Formula  Symmetry  Functional  Result
rhombohedral intermetallic Hf2V3Pt  R-3m, no. 166  r²SCAN  shear modulus G 82.5 GPa; Young modulus 216 GPa; Poisson's ratio 0.31; D_calc 12 g/cm³; K 187 GPa; Ranganathan–Ostoja-Starzewski anisotropy index 0.12
orthorhombic bismuth manganese rhodium oxide (Bi2MnRhO8)  Cmmm, no. 65  r²SCAN  shear modulus G 72.2 GPa; Young modulus 191 GPa; Poisson's ratio 0.32; D_calc 8.04 g/cm³; K 176 GPa
triclinic CuGe12Si16P3  P1, no. 1  r²SCAN  shear modulus G 62 GPa; Young modulus 149 GPa
orthorhombic CaGa2Se2S2  Cccm, no. 66  r²SCAN  shear modulus G 16.6 GPa; Young modulus 43.7 GPa; Poisson's ratio 0.31; D_calc 3.98 g/cm³; K 37.5 GPa; Ranganathan–Ostoja-Starzewski anisotropy index 6.2